First-principles data

HSE06 gives the perovskite YTiO3 (100) surface (terminated by 2 O over Y, from the bulk band edges) a valence band maximum below the vacuum level of 3.71 eV.

r²SCAN predicts that the CaV2O6·4H2O (001) surface (space group #2) (terminated by H over H and O, from the bulk band edges) has a valence band maximum below the vacuum level of 8.69 eV.

r²SCAN predicts that the Mg3Al2N4 (100) surface (space group #15) has a valence band maximum below the vacuum level of 3.59 eV.

r2SCAN+rVV10 gives the Na2Ge2Se5 (110) surface (space group #63) a valence band maximum below the vacuum level of 5.35 eV.

HSE06 predicts that the stannite-type Ag2FeSnS4 (001) surface (terminated by half a layer of Ag over 2 S, pattern: 1 of 2 that end so, from the bulk band edges) has a valence band maximum below the vacuum level of 5.72 eV.

HSE06 predicts that the Cs2IrFCl5 (100) surface (space group #107) (10.7 Å thick layer) has a valence band maximum below the vacuum level of 6.98 eV.

r²SCAN predicts that the Sc2Ge2Te5 (010) surface (space group #8) (5.8 Å thick layer) has a valence band maximum below the vacuum level of 5.14 eV.

HSE06 gives the SrTe3O8 (110) surface (space group #84) (terminated by half a layer of Sr over O, from the bulk band edges) a valence band maximum below the vacuum level of 5.69 eV.

r2SCAN+rVV10 predicts that the Li2SiS3 (100) surface (space group #36) has a valence band maximum below the vacuum level of 6.08 eV.

r²SCAN predicts that the (110) surface of Sr6Pt(CN2)2N3 (space group P21212) (ending in Sr over N, Sr, N and 2 N, from the bulk band edges) has a valence band maximum below the vacuum level of 2.11 eV.

r²SCAN predicts that the ZnSO4 (112) surface (space group #63) (terminated by O over O and O, from the bulk band edges) has a valence band maximum below the vacuum level of 8.21 eV.

mBEEF predicts that a 2D sheet of AsP (space group #12) (number of layers: 1) has a valence band maximum below the vacuum level of 6.24 eV.